First-principles data

compound	space group	method	result
Ba1 Pd9 Sr2	R-3m, No. 166	r2SCAN	interband contribution to ε2 at 3 eV 11; interband contribution to ε2 at 5 eV 5.6
Ge2 La1 O8 Ta1	I-4m2, No. 119	r2SCAN	mean atomic volume 12.7 Å^3/atom
Ag4 Cl16 La1 Nd3	P-4, No. 81	r2SCAN+rVV10	ΔHf -2.04 eV per atom
SrIrPdGe2	P4/nmm	r2SCAN	interband contribution to ε2 at 3 eV 6.2; interband contribution to ε2 at 5 eV 5.3